DFT results

| Formula | Symmetry | Functional | Size of the largest magnetic moment inside any fluorine atomic sphere [μ_B] |
|---|---|---|---|
| Na4PaF10 | P4/m | HSE06 | 0.48 |